Simulation summary

DFT-r2SCAN predicts that Nb5Ni [P4/mmm] has a lowest ω_opt(Γ) (< 0 if imaginary) of 61.49 cm⁻¹.

DFT-r2SCAN predicts that BaP2O6 [P21/c] has a band gap pressure coefficient of 68.1 meV/GPa, a computed derivative of the band gap with respect to ln V of -3.90 eV, a computed a_V (lowest direct gap) of -3.90 eV and a hydrostatic bulk modulus of 57.3 GPa.

r2SCAN+rVV10 predicts that ordered Hg0.75Cd0.25Te [Pmn21] (calculated at 300 K) has an a-axis κ_ph within one 100 nm crystallite of 0.37 W/mK, a lattice thermal conductivity along the b axis within a single 100 nm grain of 0.31 W/mK and a κ_L along c in a single 100 nm grain of 0.38 W/mK.

DFT-r2SCAN predicts that NiSnO3 [R-3] (-1.5% [11-20] uniaxial strain) has a lowest ω_opt(Γ) (< 0 if imaginary) of 148.2 cm⁻¹.

DFT-HSE06 predicts that F incorporated on the O sublattice in YScO3 [Ibca] (Wyck. 16f, x/a = 0.11, y/b = 0.15, z/c = 0.87) has a zero-phonon line energy E_ZPL for capture of a hole by the defect with charge 0 of 4.85 eV, a relaxation energy for hole capture in charge state 0 of 1.24 eV, an average phonon energy ⟨ħω⟩ for hole trapping at a defect of charge 0 of 54 meV, a lower bound on the Huang–Rhys factor S for hole capture in charge state 0 of 23.1, a classical activation barrier to radiationless hole capture at a centre of charge 0 of 2.62 eV and a vertical emission energy for radiative hole capture by the 0 state of 3.61 eV.

DFT-PBEsol predicts that Si incorporated on the Ge sublattice in La3GeS2 [P-3m1] (1 in every 4 substituted) has a ΔE_sub of 0.41 eV.

r2SCAN with spin–orbit coupling predicts that LiSbS2 [C2/c] (remark: The undoped crystal's own electrons and holes change the coefficient by 10 μV/K or more up to 10¹⁸ per cm³ at 600 K and up to 10¹⁹ at 900 K, and the second set's often at heavier doping and lower temperature too. Those values hang on the gap, and on giving electrons and holes the same relaxation time. r2SCAN usually makes a gap too narrow. HSE06 gives these bands a gap of 0.92 eV) has an intrinsic thermopower at 600 K of -61 μV/K and an intrinsic thermopower at 900 K of -83 μV/K.

DFT-PBEsol predicts that Th2PO2 [P-3m1] has a B_0 of 154 GPa.

DFT-r2SCAN predicts that YPt2B [P6222] has a vibrational contribution to the free energy at 50 K of 41 meV per atom, a vibrational contribution to the free energy at 100 K of 37 meV per atom, a vibrational contribution to the free energy at 200 K of 17 meV per atom, a vibrational contribution to the free energy at 298 K of -13 meV per atom, a vibrational contribution to the free energy at 600 K of -144 meV per atom and a vibrational contribution to the free energy at 1000 K of -376 meV per atom.

r2SCAN with HSE06 band edges predicts that F incorporated on the O sublattice in La4Al2O9 [P21/c] (4e site, x = 0.43, y = 0, z = 0.11, in the growth limit that most favours the defect) (remark: further charges may be stable) has a formation energy (charge +1, Fermi level at VBM) of -4.01 eV.

DFT-r2SCAN predicts that Sc6CuSb2 [P-62m] has a N(E_F) including spin-orbit coupling of 0.67 per eV per atom.

full matrix elements in PBEsol, on HSE06's bands predicts that CdI2-type SnSe2 has a μ_n computed using full matrix elements of 90 cm²/(V s).

r2SCAN+U gives Tl2Ni3F8 [C2/m] an average partial charge on thallium by Bader partitioning of 0.88 e, an average partial charge on nickel by Bader partitioning of 1.48 e and an average partial charge on fluorine by Bader partitioning of -0.78 e.

DFT-HSE06 gives Rb2TlCrF6 [Fm-3m] a computed smallest direct band-gap energy E_g,dir of 5.65 eV and a computed fundamental gap including spin–orbit effects of 5.41 eV.

r2SCAN with spin–orbit coupling gives electron transport in Rb2LaNb2O7Cl [P4/mmm] a thermopower at 600 K for a doping level of 1e+18 cm⁻³ of -569 μV/K, a thermopower at 600 K for a doping level of 1e+19 cm⁻³ of -372 μV/K, a thermopower at 600 K for a doping level of 1e+20 cm⁻³ of -178 μV/K and a thermopower at 600 K for a doping level of 1e+21 cm⁻³ of -32 μV/K.

DFT-r2SCAN gives SrPdCuSbAs [P4/nmm] a Sr-4d N(E_F) per eV per Sr atom of 0.16, a Pd-4d N(E_F) per eV per Pd atom of 0.23, a Cu-3d N(E_F) per eV per Cu atom of 0.12, a Sb-5s N(E_F) per eV per Sb atom of 0.017, a Sb-5p N(E_F) per eV per Sb atom of 0.41 and an As-4s N(E_F) per eV per As atom of 0.026.

r2SCAN+rVV10 predicts that PtO2N2 [R-3m] has a SOC-corrected cohesive energy of 4.54 eV atom⁻¹.

DFT-r2SCAN predicts that Ir-193 Mossbauer data on Co7Ir3 [C2/m] has a ⟨δ⟩ relative to Ir metal of 0.60 mm/s.

DFT-r2SCAN predicts that C on N's site next to C on N's site in Si2N2O [Cmc21] has an energy of the lowest-lying structure found with net charge -2 and pair distance 3.88 Å, referenced to the closest pair of -0.42 eV.

r2SCAN+U predicts that AgCrO2F2 [P21/m] has an electron effective mass at 6° from c* of 3.5 m₀, a b-axis electron effective mass of 7.7 m₀ and an electron effective mass along a direction 6° from [100] of 11 m₀.

DFT-HSE06 gives CsNiSbCl6 [P312] a maximum absolute local magnetic moment on Ni (atomic-sphere integration) of 1.70 μ_B.

DFT-r2SCAN gives ZrNiAuAl [P-6m2] an average partial charge on zirconium by Bader partitioning of 1.72 e, an average partial charge on nickel by Bader partitioning of -1.35 e, an average partial charge on gold by Bader partitioning of -1.94 e and an average partial charge on aluminum by Bader partitioning of 1.57 e.

r2SCAN+rVV10 predicts that Rb2CeUS4 [P2/m] has a cell volume per atom of 29.1 A^3/atom.

HSE06 with spin–orbit coupling gives GaAs [P42/mnm] an intrinsic electrical conductivity divided by the relaxation time at 600 K of 2.2e-05 ×10¹⁸ per Ω m s and an intrinsic electrical conductivity divided by the relaxation time at 900 K of 0.0025 ×10¹⁸ per Ω m s.

RPA+ on HSE06's orbitals predicts that diffusion of interstitial Mo in GaN (wurtzite, 3+ charge state, unpaired electrons: 3) (remark: If the spin changes on the way, to 1 unpaired electrons, the barrier in r2SCAN could be as low as 1.70 eV; If the spin changes on the way, to 1 unpaired electrons, the barrier in HSE06 could be as low as 1.93 eV; this method missed its lab check) has a (0 0 1) in-plane migration barrier of 2.14 eV.

In experiments on SiO2 (amorphous, vitreous silica), the static permittivity is 3.8 (293 K). DFT-PBEsol predicts that rutile-type SiO2 has a total (electronic + ionic) dielectric constant of 10.6.

r2SCAN+U gives CaFeSnF6 [P42nm] a θ_CW of -0.35 K.

PET-OMAD-S (machine-learned potential) predicts that ordered Ge0.25Sn0.75Te0.25Se0.75 [Immm] has a highest phonon frequency at q = 0 for the cell used in the calculation of 152.2 cm⁻¹.

In the lab, RhSi (P213) shows a formation enthalpy of -122.17 kJ/mol, or -0.63312 eV/atom. DFT-r2SCAN predicts that B20 RhSi [P213] has an E_f of -0.81 eV atom⁻¹.

r2SCAN+rVV10 predicts that SrIn(BF4)F2 [P1] has an electron effective mass along a direction 2° from [100] of 0.49 m₀, an effective electron mass at 21° to the [01−1] direction of 2.1 m₀ and an effective electron mass at 11° to the [1−1−1] direction of 3.2 m₀.

r2SCAN+rVV10 predicts that Te2SeO9 [P-3c1] has a calculated density of 6.22 g/cc, a ΔE vs. competing phases of 108 meV per atom and a cohesive energy E_c of 3.54 eV atom⁻¹.

DFT-PBEsol gives BaRu2GeP [I4mm] a cell volume per atom of 19.6 A^3/atom.